Sc12Pt6Bi [Im-3] was studied in r2SCAN meta-GGA, where its energy above the hull (EAH) equals 142 meV per atom, its atomization energy per atom equals 5.37 eV atom⁻¹, its electronic density of states at the Fermi level N(EF) equals 0.55 per eV per atom, its γ_bare equals 24.7 mJ/(mol K²), its crystal density equals 7.80 g/cm³ and its ΔHf (incl. SOC) equals -0.897 eV atom⁻¹.
magnesium iron oxide (Mg3Fe2O7) [No. 36] was studied in r2SCAN+U, where its heat capacity Cv at 50 K equals 17 J/(mol K), its heat capacity Cv at 100 K equals 70 J/(mol K), its heat capacity Cv at 200 K equals 172 J/(mol K), its heat capacity Cv at 298 K equals 226 J/(mol K), its heat capacity Cv at 600 K equals 277 J/(mol K) and its heat capacity Cv at 1000 K equals 292 J/(mol K).
the Hf-Mn-Pd compound Hf5Mn4Pd [No. 123] was studied in r2SCAN meta-GGA, where its energy above the hull (EAH) equals 103 meV per atom, its atomization energy per atom equals 5.05 eV atom⁻¹, its electronic density of states at the Fermi level N(EF) equals 0.58 per eV per atom, its γ_bare equals 13.7 mJ/(mol K²), its crystal density equals 11.88 g/cm³ and its ΔHf (incl. SOC) equals -0.175 eV atom⁻¹.
potassium nickel trichloride (KNiCl3) [No. 185] was studied in r2SCAN+U, where its heat capacity Cv at 50 K equals 45.0 J/(mol K), its heat capacity Cv at 100 K equals 85.0 J/(mol K), its heat capacity Cv at 200 K equals 111.5 J/(mol K), its heat capacity Cv at 298 K equals 118.5 J/(mol K), its heat capacity Cv at 600 K equals 123.0 J/(mol K) and its heat capacity Cv at 1000 K equals 124.0 J/(mol K).
Within r2SCAN meta-GGA, the Sr-Rh-Sn compound Sr2Rh5Sn4 [No. 69] is found to have an energy above the hull (EAH) of 32 meV per atom, an atomization energy per atom of 4.59 eV atom⁻¹, an electronic density of states at the Fermi level N(EF) of 0.46 per eV per atom, a γ_bare of 12.1 mJ/(mol K²), a crystal density of 7.98 g/cm³ and a ΔHf (incl. SOC) of -0.601 eV atom⁻¹.
the Cs-Pt compound CsPt [No. 194] was studied in r2SCAN, harmonic, at constant volume, where its r2SCAN harmonic phonon heat capacity at 298 K equals 49.2 J/(mol K).
Within r2SCAN meta-GGA, MgZrRh2 [P4/mmm] is found to have an energy above the hull (EAH) of 29 meV per atom, an atomization energy per atom of 5.39 eV atom⁻¹, an electronic density of states at the Fermi level N(EF) of 0.30 per eV per atom, a γ_bare of 2.80 mJ/(mol K²) and a crystal density of 8.17 g/cm³.
Within r2SCAN meta-GGA, YCo3C [Pm-3m] is found to have an energy above the hull (EAH) of 192 meV per atom, an atomization energy per atom of 5.22 eV atom⁻¹, an electronic density of states at the Fermi level N(EF) of 0.40 per eV per atom, a γ_bare of 4.70 mJ/(mol K²) and a crystal density of 7.46 g/cm³.
Within r2SCAN meta-GGA, SrFe2Ge2 [C2/m] is found to have an energy above the hull (EAH) of 91 meV per atom, an atomization energy per atom of 4.04 eV atom⁻¹, an electronic density of states at the Fermi level N(EF) of 0.38 per eV per atom, a γ_bare of 4.50 mJ/(mol K²) and a crystal density of 6.13 g/cm³.
tau-Ni21Zr2B6 was studied in r2SCAN meta-GGA, where its heat capacity Cv at 50 K equals 90 J/(mol K), its heat capacity Cv at 100 K equals 304 J/(mol K), its heat capacity Cv at 200 K equals 531 J/(mol K), its heat capacity Cv at 298 K equals 618 J/(mol K), its heat capacity Cv at 600 K equals 693 J/(mol K) and its heat capacity Cv at 1000 K equals 713 J/(mol K).
Within r2SCAN meta-GGA, Pt3In7 [Im-3m] is found to have an energy above the hull (EAH) of 11 meV per atom, an atomization energy per atom of 3.92 eV atom⁻¹, an electronic density of states at the Fermi level N(EF) of 0.19 per eV per atom, a γ_bare of 4.5 mJ/(mol K²), a crystal density of 10.74 g/cm³ and a ΔHf (incl. SOC) of -0.517 eV atom⁻¹.
nickel arsenide (Ni3As) [No. 63] was studied in r2SCAN meta-GGA, where its energy above the hull (EAH) equals 40 meV per atom, its atomization energy per atom equals 4.36 eV atom⁻¹, its electronic density of states at the Fermi level N(EF) equals 0.70 per eV per atom, its γ_bare equals 6.60 mJ/(mol K²) and its crystal density equals 8.80 g/cm³.
Within r2SCAN meta-GGA, the Ti-Cu compound Ti2Cu [No. 139] is found to have a 50 K vibrational entropy of 6.9 J/(mol K), a 100 K vibrational entropy of 26.7 J/(mol K), a 200 K vibrational entropy of 64.2 J/(mol K), a 298 K vibrational entropy of 90.9 J/(mol K), a 600 K vibrational entropy of 141.0 J/(mol K) and a 1000 K vibrational entropy of 178.8 J/(mol K).
silver scandium tin telluride (Ag2ScSn3Te6) [No. 12] was studied in r2SCAN+rVV10, where its energy above the hull (EAH) equals 38 meV per atom, its atomization energy per atom equals 3.44 eV atom⁻¹, its electronic density of states at the Fermi level N(EF) equals 0.25 per eV per atom, its γ_bare equals 7.1 mJ/(mol K²), its crystal density equals 6.72 g/cm³ and its ΔHf (incl. SOC) equals -0.427 eV atom⁻¹.
Within r2SCAN+rVV10, tantalum ditelluride (TaTe2) [No. 62] is found to have an energy above the hull (EAH) of 22 meV per atom, an atomization energy per atom of 4.86 eV atom⁻¹, an electronic density of states at the Fermi level N(EF) of 0.45 per eV per atom, a γ_bare of 3.18 mJ/(mol K²), a crystal density of 9.02 g/cm³ and a ΔHf (incl. SOC) of -0.408 eV atom⁻¹. Experiment gives TaTe2 (C2/m) a density of 9.4 g/cm³.
the Co-Ni compound Co5Ni3 [No. 65] was studied in PBEsol+DMFT, where its Sommerfeld coefficient γ equals 163.44 mJ/(mol K²).